First-principles data

BaNa<sub>2</sub>O (P4/nmm, tetragonal) was studied in r2SCAN meta-GGA, where its unit-cell volume equals 465.1 Å³ and its number of atoms in the cell equals 16.

Within r2SCAN meta-GGA, NbRu<sub>2</sub>Ta (P4/mmm, tetragonal) is found to have a volume of the conventional unit cell of 63.44 Å³ and a number of formula units Z of 1.

stannite-type Cu<sub>2</sub>GeHgS<sub>4</sub> was studied in r²SCAN+rVV10, where its cell volume equals 314.0 Å³ and its number of atoms in the cell equals 16.

Within PET-OMat-S (machine-learned potential), C54 Si<sub>2</sub>Ti (Fddd, orthorhombic) is found to have a unit cell volume of 339.4 Å³, a number of formula units Z of 8 and a volume per atom of 14.14 Å³.

alpha-ZnP2 (P43212) was studied in HSE06 hybrid DFT, where its volume of the unit cell equals 479.8 Å³ and its number of formula units Z equals 8.

Within r²SCAN+rVV10, HoPS<sub>2</sub>Se<sub>2</sub> (P-1, triclinic) is found to have a unit cell volume of 295.3 Å³ and a number of atoms in the cell of 12.

Within DFT (PBEsol), Mg<sub>4</sub>N<sub>6</sub>PTa (Cm, monoclinic) is found to have a volume of the unit cell (Z = 2) of 289.6 Å³.

ReNiGe (F-43m) was studied in rSCAN (remark: doubtful), where its cell volume (12 atoms) equals 180.3 Å³.

Within PET-OMat-S (machine-learned potential), Au<sub>3</sub>In<sub>3</sub>Ni<sub>2</sub>Pd<sub>4</sub> (P3m1, trigonal) is found to have a unit-cell volume (12 atoms) of 199.5 Å³.

Within rMS-RPBEl, Ru2ZrN (Cmmm) is found to have a cell volume V (8 atoms) of 111.9 Å³ and a volume per atom of 13.99 Å³.

B<sub>6</sub>P (R-3m, rhombohedral) was studied in r²SCANh, where its volume of the unit cell (hexagonal axes, Z = 6) equals 364.6 Å³.

Within GFN1-xTB (tight binding), Ga<sub>3</sub>InN<sub>4</sub> (R3m, rhombohedral) is found to have a unit cell volume (hexagonal axes, 24 atoms) of 332.9 Å³.